Computed values

r2SCAN+rVV10 gives Cs2TiS3 (Cmcm) a unit-cell volume (Z = 4) of 735.4 Å³ and a volume per atom of 30.64 Å³.
PET-OMat-S (machine-learned potential) gives ordered PbS$_{0.5}$Se$_{0.5}$ (C2/c, monoclinic) a unit cell volume of 912.7 Å³ and a number of atoms in the cell of 32.
DFT-PBEsol gives MgReSbBi (I4/mmm) a cell volume V (16 atoms) of 355.0 Å³ and a volume per atom of 22.19 Å³.
DFT (r2SCAN) gives NaAl$_{2}$TaN$_{4}$ (R-3m, rhombohedral) a unit-cell volume (hexagonal axes) of 274.1 Å³ and a number of atoms in the cell of 24.